## cubic perovskite CdKF3
MACE-MPA-0 (machine-learned potential) results
unit cell volume: 90.05 Å³
number of atoms in the cell: 5
volume per atom: 18.01 Å³

## ULiNa2O4 (No. 139)
r²SCAN+U results
unit-cell volume (16 atoms): 207.5 Å³

## BaZn13 (Fm-3c)
r²SCAN results
volume of the unit cell: 1812 Å³
number of atoms in the cell: 112
volume per atom: 16.18 Å³

## ordered Hf0.5Zr0.5Al3 (No. 63)
r²SCAN results
volume of the unit cell: 544.1 Å³
number of atoms in the cell: 32
volume per atom: 17.00 Å³

## Sn3InRh2 (No. 42)
r²SCAN results
volume of the conventional unit cell (Z = 4): 472.1 Å³
volume per atom: 19.67 Å³

## ZnHg2Cd2S5 (No. 160)
HSE06 results
volume of the unit cell (hexagonal axes): 736.5 Å³
number of formula units Z: 3

## CdNb5 (No. 65)
LDA results
volume of the conventional unit cell: 211.3 Å³
number of atoms in the cell: 12
volume per atom: 17.61 Å³

## MnLiK2H6 (No. 164)
PET-OMat-S (machine-learned potential) results
unit cell volume: 139.0 Å³
number of atoms in the cell: 10